compound, symmetry, method, result
Cu2HgSnTe4, "I-42m, No. 121", r2SCAN, unit cell volume 484.6 Å³; number of atoms in the cell 16
lanthanum tantalate (LaTaO4), "I4_1/a, No. 88", vdW-DF2, unit cell volume 368.1 Å³; number of atoms in the cell 24; volume per atom 15.34 Å³